DFT-PBE gives HgO in P3₁21 a cell volume V of 111.0 Å³ and a number of atoms in the cell of 6.

PBE+D3 gives AlGaIn₂Se₆ in R3 a volume of the unit cell (hexagonal axes) of 713.4 Å³, a number of formula units Z of 3 and a volume per atom of 23.78 Å³.

DFT (r2SCAN) gives As₃GaIn₅Sb₃ in Pmm2 a cell volume V of 368.9 Å³ and a number of formula units Z of 1.

r2SCAN+D3(BJ) predicts that HfSe₂Te₄Zr₂ in Cm has a unit-cell volume of 526.0 Å³ and a number of atoms in the cell of 18.

DFT-PBEsol predicts that Ge₃Si₅ in Cm has a conventional cell volume of 335.1 Å³, a number of formula units Z of 2 and a volume per atom of 20.95 Å³.

DFT (r2SCAN) gives CaSe₄SnSr₂ in Cmmm a cell volume of 465.4 Å³ and a number of formula units Z of 2.

hybrid DFT (HSE06) predicts that C₄FeMn₃ in Pmm2 (remark: doubtful: the cell isn't fully relaxed) has a volume of the conventional unit cell of 86.35 Å³, a number of formula units Z of 1 and a volume per atom of 10.79 Å³.

DFT (r2SCAN) predicts that tetragonal perovskite O₃SnTi has a conventional cell volume (5 atoms) of 66.09 Å³.

DFT (r2SCAN) predicts that fcc Ga has a volume of the unit cell (4 atoms) of 70.91 Å³.

hybrid DFT (HSE06) gives LaPtSbO6 in P312 a volume of the unit cell of 124.6 Å³ and a number of formula units Z of 1.

DFT (r2SCAN) gives Ag₂CaGeS₄ in I222 a unit cell volume of 350.3 Å³ and a number of atoms in the cell of 16.

hybrid DFT (HSE06) predicts that HgMgS₂ in I4̄2d has a unit cell volume of 387.5 Å³ and a number of formula units Z of 4.